Calculated properties

r²SCAN gives CaF2-type CoSi2 (under uniaxial strain of +1.5% in the [001] direction, other dimensions fixed) an intrinsic resistivity at 300 K of 9 μΩ-cm. As measured, unstrained CoSi2 (Fm-3m) has a resistivity of 17.2 μΩ cm (single crystal, 298 K, high residual resistivity from defects).
r²SCAN predicts that AlB2-type NbB2 (P6/mmm) has an intrinsic resistivity at 300 K of 10 μΩ-cm. Experimentally, NbB2 (P6/mmm) has a resistivity of 12 μΩ cm (298 K, probably sintered sample).